Computed values

Within DFT (PBEsol), tetragonal HfTiIr₄Zn₂ [I4̄m2] is found to have a volume of the unit cell (32 atoms) of 466.9 Å³ and a volume per atom of 14.59 Å³.

Within SevenNet-l3i5 (machine-learned potential), cubic KLiTa₂O₆ [Fm3̄m] is found to have a cell volume V of 510.5 Å³ and a number of formula units Z of 4.

Within r2SCAN+rVV10, Rb₂AgInCl₆ double perovskite is found to have a volume of the conventional unit cell (40 atoms) of 1103 Å³.

tetragonal Rb₃MnBr₇ [P4/mbm] was studied in r2SCAN+U+rVV10, where its unit cell volume (Z = 2) equals 734.1 Å³ and its volume per atom equals 33.37 Å³.

monoclinic VAl₃₅As₁₈P₁₈ [Pm] was studied in r2SCANh, where its unit cell volume equals 1556 Å³ and its number of atoms in the cell equals 72.

orthorhombic Fe₂CoSn [Cmcm] was studied in DFT (r2SCAN), where its unit cell volume equals 225.6 Å³ and its number of formula units Z equals 4.

tetragonal KSnO₃ [P4mm] was studied in DFT (PBEsol), where its volume of the unit cell (Z = 1) equals 82.22 Å³ and its volume per atom equals 16.44 Å³.

Within DFT (r2SCAN), orthorhombic Fe₃Co [Pmma] is found to have a cell volume V (8 atoms) of 91.76 Å³.

Within optPBE-vdW, monoclinic Cu₃ScIn₂O₆ [C2/m] is found to have a unit cell volume (24 atoms) of 335.9 Å³.

CaHgAsCl [R-3m] was studied in PET-OMAD-S+D3(BJ) (machine-learned potential), where its unit cell volume (hexagonal axes) equals 552.9 Å³ and its number of atoms in the cell equals 24.

rhombohedral Na₂LuScO₄ [R3̄m] was studied in DFT (r2SCAN), where its unit cell volume (hexagonal axes, 24 atoms) equals 296.4 Å³.

Within DFT (PBEsol), triclinic NbCrPt₁₄ [P1̄] is found to have a unit-cell volume (Z = 1) of 239.2 Å³.

Cs2Ru3Rh3P5 [Imm2] was studied in r2SCAN+rVV10, where its volume of the unit cell (26 atoms) equals 525.7 Å³ and its volume per atom equals 20.22 Å³.

monoclinic Ca₄MgZnP₂As₂ [Cm] was studied in DFT (PBEsol), where its unit cell volume equals 460.7 Å³ and its number of atoms in the cell equals 20.

orthorhombic TiSbTe [Immm] was studied in DFT (r2SCAN), where its unit cell volume equals 279.8 Å³ and its number of atoms in the cell equals 12.

Within r2SCAN+SOC, Rh3In [I4/mmm] is found to have a unit cell volume (8 atoms) of 120.6 Å³.

tetragonal Li₂TlVSe₄ [I4̄2m] was studied in r2SCAN+rVV10, where its cell volume (16 atoms) equals 398.1 Å³.

epsilon-indium(II) selenide was studied in MACE-MPA-0+D3(BJ) (machine-learned potential), where its conventional cell volume equals 241.5 Å³ and its number of atoms in the cell equals 8.

monoclinic zirconium tungstate (ZrW₂O₈) [C2/c] was studied in vdW-DF3-opt2, where its cell volume V equals 555.3 Å³, its number of atoms in the cell equals 44 and its volume per atom equals 12.62 Å³.

Within PET-OMat-S (machine-learned potential), In2Ga2PSbAs2 [Pm] is found to have a volume of the conventional unit cell of 219.1 Å³ and a number of formula units Z of 1.

Within DFT (r2SCAN), monoclinic KNa₂VO₄ [P2₁/m] is found to have a volume of the conventional unit cell of 243.8 Å³ and a number of formula units Z of 2.

Within PET-OMAD-S (machine-learned potential), body-centered cubic elemental tin is found to have a cell volume V of 51.83 Å³ and a number of atoms in the cell of 2.

CsAg2TlSe2 [P-3m1] was studied in hybrid DFT (HSE06), where its volume of the unit cell (Z = 1) equals 179.5 Å³.

monoclinic Cs₃InH₆ [C2/m] was studied in DFT (r2SCAN), where its unit cell volume (Z = 8) equals 1709 Å³.

cubic LiYbTe₂ [Fd3̄m] was studied in PET-OMat-S (machine-learned potential), where its unit cell volume (64 atoms) equals 1801 Å³.

rhombohedral EuMg(CO₃)₂ [R3̄c] was studied in DFT (r2SCAN), where its unit cell volume (hexagonal axes, Z = 6) equals 685.2 Å³ and its volume per atom equals 11.42 Å³.

Within r2SCAN+rVV10, chloraluminite (AlCl₃·6H₂O) is found to have a unit cell volume (hexagonal axes, 132 atoms) of 1383 Å³.

Cr3Ni5 [Cmmm] was studied in DFT-LDA (remark: doubtful), where its cell volume equals 165.6 Å³, its number of atoms in the cell equals 16 and its volume per atom equals 10.35 Å³.

Within DFT (PBE), rhombohedral GaBPSb [R3m] is found to have a unit-cell volume (hexagonal axes) of 228.9 Å³, a number of formula units Z of 3 and a volume per atom of 19.07 Å³.

Within DFT (PBEsol), orthorhombic CaBiO₂I [Cmcm] is found to have a cell volume V (20 atoms) of 420.2 Å³ and a volume per atom of 21.01 Å³.

orthorhombic W₂CoPt [Pmm2] was studied in optB86b-vdW, where its unit cell volume (4 atoms) equals 57.01 Å³ and its volume per atom equals 14.25 Å³.

Within DFT (PBEsol), tetragonal HfZrNb₂O₈ [I4̄] is found to have a volume of the conventional unit cell of 257.5 Å³ and a number of formula units Z of 2.